crystal, space group, case, experiment, theory, remark, result
TiTaMo2, P4mm, "neutral H interstitial, 32-atom cell", -, BEEF-vdW, -, density of states within about 0.4 eV of the Fermi level 0.959 states/eV per atom
Y2Ni3Cu, P63/mmc, -, -, r2SCAN+rVV10, -, density of states within about 0.4 eV of the Fermi level 0.565 states/eV per atom
UAsS, "P4/nmm, No. 129", -, "ordered moment = 1.14 μB (for U, neutron diffraction)", DFT-r2SCAN, -, density of states within about 0.4 eV of the Fermi level 0.759 states/eV per atom; spin polarisation near the Fermi level 77.88 %; largest spin moment on one atom 2.545 μB
ordered Si₀.₅Sn₀.₃₇₅Ge₀.₁₂₅, "P4̄3m, No. 215", "neutral H interstitial, 32-atom cell", -, DFT-PBEsol, -, density of states within about 0.4 eV of the Fermi level 0.157 states/eV per atom
Pd₄Cu₃Sn₂, "C2/m, No. 12", -, -, DFT-HSE06, -, density of states within about 0.4 eV of the Fermi level 0.260 states/eV per atom
YbAgO2, R-3m, "neutral H interstitial, 28-atom cell", -, DFT-PBEsol, -, density of states within about 0.4 eV of the Fermi level 3.038 states/eV per atom
Ta4Cr3RuN4, I4mm, -, -, mBEEF, doubtful, density of states within about 0.4 eV of the Fermi level 0.435 states/eV per atom
ReMo3S8, Imm2, -, -, HSE06+D3(BJ), -, density of states within about 0.4 eV of the Fermi level 0.194 states/eV per atom